Simulation summary

| Compound | Space group | System | Method | Curie temperature TC in the mean-field approximation from the spin-disordered state [K] |
|---|---|---|---|---|
| t-Fe3B | I-4, tetragonal | transition: Curie | r2SCAN disordered spins | 1858 |